First-principles data

formula, symmetry, theory, remark, result
InGaSbBi, "R3m, No. 160", PET-OMat-S (machine-learned potential), -, cell volume V (hexagonal axes) 1688 Å³; number of atoms in the cell 48
lithium aluminum selenide LiAlSe2, "Fdd2, No. 43", SCAN, -, cell volume V 736.3 Å³; number of formula units Z 8
MoNi6Zn, Pmm2, r2SCAN, -, unit cell volume (8 atoms) 90.16 Å³; volume per atom 11.27 Å³
zirconium indium antimonide ZrInSb2, "Amm2, No. 38", r2SCAN, -, cell volume V 200.9 Å³; number of atoms in the cell 8
HfNi2Si2, I4/mmm, r2SCAN, -, volume of the conventional unit cell (10 atoms) 133.1 Å³
Lu2MnCo5B2, P4/mbm, r2SCAN, -, cell volume V (20 atoms) 238.4 Å³; volume per atom 11.92 Å³
wurtzite-stannite Cu2ZnSnS4, -, r2SCAN, -, cell volume (16 atoms) 317.1 Å³
Sb2O2Te, "I4/mmm, No. 139", r2SCAN+D3(BJ)-ATM, -, unit cell volume 184.3 Å³; number of atoms in the cell 10
Rh-Pt-Au-In compound RhPtAuIn, "F-43m, No. 216", r2SCAN, -, volume of the conventional unit cell (16 atoms) 263.7 Å³
vanadium gold aluminum boride V4AuAlB2, "P-6m2, No. 187", r2SCAN, -, cell volume V (8 atoms) 101.1 Å³; volume per atom 12.64 Å³
AlH2Br, "C2/m, No. 12", rev-vdW-DF2, doubtful: it relaxed to a cell whose proportions differ from the given one's by over 8%, volume of the conventional unit cell 323.0 Å³; number of atoms in the cell 16
LuNi5Sn, Pnma, PBE, -, volume of the conventional unit cell 391.4 Å³; number of formula units Z 4; volume per atom 13.98 Å³